Compound & Symmetry & Method & Remark & Result \\
\hline
Zr$_{2}$CuLaN$_{4}$ & Cmcm & DFT (r2SCAN) & - & V$_{zz}$ at the La nucleus 9.50 ×10²¹ V/m²; La-site field-gradient asymmetry parameter 0.84; size of the La NMR quadrupolar coupling C$_{Q}$ 47.3 MHz; highest ν$_{NQR}$(La) 9.37 MHz; V$_{zz}$ at the Cu nucleus 0.26 ×10²¹ V/m²; Cu-site field-gradient asymmetry parameter 0.10 \\
Al$_{2}$InAsP$_{2}$ & P3m1 & DFT-LDA & without LO-TO splitting & highest phonon wavenumber at q = 0 (without LO–TO splitting) 438 cm^-1 \\